With r²SCAN+rVV10, we obtain for Ge2SbTe3Y6 (C2/m) a band centre from the Fermi level (filled shells, Te 5p) of -3.92 eV.
With r²SCAN+rVV10, we obtain for AsBiLa4Sb2 (P2/m) a band centre from the Fermi level (filled shells, Bi 6p) of -1.59 eV, an electrons per atom (filled shells, Sb 5s) of 1.5, a band centre from the Fermi level (filled shells, Sb 5s) of -8.44 eV, an electrons per atom (filled shells, Sb 5p) of 3.8, a band centre from the Fermi level (filled shells, Sb 5p) of -1.62 eV and an electrons per atom (filled shells, As 4s) of 1.6.
Calculations on CsUSeS (R3m) with r²SCAN+rVV10 yield a band centre from the Fermi level (filled shells, Se 4p) of -3.49 eV, an electrons per atom (filled shells, S 3p) of 4.7 and a band centre from the Fermi level (filled shells, S 3p) of -4.01 eV.
Calculations on Na3Pa2Te6Zr (C2/m) with r²SCAN+rVV10 yield a band centre from the Fermi level (filled shells, Te 5s) of -11.68 eV, an electrons per atom (filled shells, Te 5p) of 4.6 and a band centre from the Fermi level (filled shells, Te 5p) of -3.32 eV.
Calculations on C2MgSnTi4 (P-6m2) with r²SCAN yield a band centre from the Fermi level (filled shells, C 2p) of -3.59 eV.
Calculations on CHfSZr (P-3m1) with r²SCAN yield a band centre from the Fermi level (filled shells, S 3p) of -5.43 eV.
Calculations on Ba3Bi6In2Sn (P-3m1) with r²SCAN+rVV10 yield a band centre from the Fermi level (filled shells, Sn 5s) of -6.89 eV, an electrons per atom (filled shells, Sn 5p) of 2.4, an electrons per atom (filled shells, Bi 6s) of 1.8, a band centre from the Fermi level (filled shells, Bi 6s) of -10.77 eV, an electrons per atom (filled shells, Bi 6p) of 3.6 and a band centre from the Fermi level (filled shells, Bi 6p) of -2.32 eV.
With r²SCAN+rVV10, we obtain for AsLa4RhTe2 (P2/m) a band centre from the Fermi level (filled shells, Te 5p) of -3.43 eV.